Calculated properties

According to r²SCAN, trigonal La3In2Ga (#164) (+1.5% uniaxial strain along [11-20], other dimensions held) has a density of electronic states g(E) within roughly 0.2 eV on either side of the Fermi level of 0.500 states/eV per atom, an E(ε) − E(0) of 1.947 meV atom⁻¹ and a uniaxial stress (tension positive) of 1.331 GPa.